DFT results

formula & space group & system & theory & remark & magnetic moment [μB per atom] \\
\hline
Y4RuZn & No. 15 & - & r2SCAN meta-GGA & - & 0.04 \\
Fe2P-type Pt2Ge & - & - & r2SCAN meta-GGA & - & 0.00 \\
KGdTe2 & No. 166 & - & r2SCAN+rVV10 & - & 0.00 \\
CsLiGa2Se2Cl4 & No. 1 & - & HSE06 hybrid DFT & - & 0.00 \\
Fr2NiI5 & No. 107 & - & r2SCAN+U+rVV10 & - & 0.12 \\
CuIn2AsTe2 & No. 119 & - & r2SCAN meta-GGA & - & 0.00 \\
Co2NiGe & I4/mmm & - & r2SCAN meta-GGA & - & 0.89 \\
CsFeMoO5 & P3121 & - & r2SCAN meta-GGA & - & 0.00 \\
Y7Cu3Te12 & No. 1 & - & r2SCAN meta-GGA & - & 0.00 \\
Co4MnS8 & F-43m & - & r2SCAN meta-GGA & - & 0.23 \\
MnTiF6 & No. 2 & -1% biaxial strain in the (010) plane & r2SCAN meta-GGA & - & 0.00 \\
SrPtSiO5 & No. 15 & - & r2SCAN meta-GGA & - & 0.00 \\
KEuPSe4 & No. 11 & - & r2SCAN+rVV10 & - & 0.00 \\
ordered MgTe0.25S0.75 & No. 160 & - & r2SCAN+rVV10 & - & 0.00 \\
Ni6ZnPb & No. 187 & - & AM05 & - & 0.12 \\
MgTi4Co5 & No. 166 & - & r2SCAN meta-GGA & - & 0.30 \\
SrTe2F11 & No. 72 & - & r2SCAN meta-GGA & - & 0.00 \\
Ge(SeO3)2 & P21/c & - & r2SCAN meta-GGA & - & 0.00 \\
α-PbO & P4/nmm & - & r2SCAN+rVV10 & - & 0.00 \\
Sc3AuIn2 & No. 123 & - & r2SCAN meta-GGA & - & 0.00 \\
Th3GeO4 & No. 123 & - & DFT (PBEsol) & - & 0.00 \\
AgGa2Si2As5 & P21 & - & r2SCAN meta-GGA & - & 0.00 \\
ordered Sc0.25Ga0.75N & No. 31 & - & r2SCAN meta-GGA & - & 0.00 \\
HgIn4As4Se & No. 160 & - & r2SCAN+rVV10 & - & 0.00 \\
Sr2Ca2Bi2Cu3O10 & No. 139 & - & r2SCAN meta-GGA & - & 0.00 \\
MnSn2O2Cl2 & No. 12 & nanosheet, 1 layer & r2SCAN meta-GGA & not the ground state & 0.71 \\
CoAlRuCu & I4/mmm & - & optB86b-vdW & - & 0.41 \\
dolomite-type BaSn(BO3)2 & - & - & HSE06 hybrid DFT & - & 0.00 \\
Mn2Pd3Ga & No. 65 & - & r2SCAN meta-GGA & - & 0.00 \\
Cu6NiAl7Te14 & No. 115 & - & r2SCAN meta-GGA & the magnetic order is undecided & 0.04 \\
Mg24ScAl15N32 & No. 1 & - & r2SCANh & - & 0.00 \\
Tl3Cu7Mg16Al6Se32 & No. 111 & - & r2SCANh & - & 0.00 \\